According to r²SCAN, MnFe8Pd3 (Pmmm) has a cell volume V of 157.7 Å³ and a number of atoms in the cell of 12. According to PET-OMat-S (machine-learned potential), MnS (#119) (remark: doubtful) has a cell volume V of 90.51 Å³ and a number of atoms in the cell of 4.